DFT results

DFT-PBEsol run on HfPtSi (F-43m), -1.5% biaxial strain in the (111) plane finished: calculated smallest direct gap = 2.035 eV
r²SCAN+rVV10 run on trigonal Be2HCl3 (No. 162) finished: atomic volume = 18.4 Å3/atom